First-principles data

According to HISS, Pt2RhCu3 (space group P4/mmm, tetragonal) has a magnetic moment of 0.27 Bohr magnetons per atom.